r²SCAN predicts that BaMgZn2 [Pnma] has an energy above the ground-state hull of 31 meV atom⁻¹, a cohesive energy (E_coh) of 1.84 eV atom⁻¹, a density of states at the Fermi energy of 0.49 per eV per atom, a bare Sommerfeld coefficient of 4.60 mJ/(mol K²) and a density of 4.51 g/cm^3.
r²SCAN predicts that Cr4Mn5Al [P4/mmm] has an energy above the ground-state hull of 34 meV atom⁻¹, a cohesive energy (E_coh) of 3.41 eV atom⁻¹, a density of states at the Fermi energy of 0.61 per eV per atom, a bare Sommerfeld coefficient of 14.3 mJ/(mol K²) and a density of 5.96 g/cm^3.